Calculated properties

With DFT (r2SCAN), we obtain for Zr6AgC4 [Cmcm] a unit cell volume (Z = 4) of 680.7 Å³.

With DFT (r2SCAN), we obtain for Cu3Mn3Te8 [R-3m, rhombohedral] a unit cell volume (hexagonal axes, 42 atoms) of 1060 Å³ and a volume per atom of 25.23 Å³.

Calculations on LaAuIn4 [Cmcm, orthorhombic] with DFT (r2SCAN) yield a unit cell volume of 602.4 Å³ and a number of atoms in the cell of 24.

With r2SCAN+rVV10, we obtain for Tm2O2(CN2) [P-3m1, trigonal] a unit cell volume of 91.56 Å³ and a number of atoms in the cell of 7.

With DFT (PBE), we obtain for Ta2WSi3C6 [P3m1, trigonal] a unit cell volume (Z = 1) of 146.3 Å³.

Calculations on Cr2TaNbF12 [I4/mmm, tetragonal] with DFT (PBEsol) yield a unit cell volume of 506.5 Å³ and a number of formula units Z of 2.

Calculations on In3Ga5N4As4 [P3m1, trigonal] with DFT (PBE) yield a unit cell volume of 306.4 Å³ and a number of formula units Z of 1.

With SCAN, we obtain for o-SiP a unit cell volume of 1029 Å³, a number of formula units Z of 24 and a volume per atom of 21.44 Å³.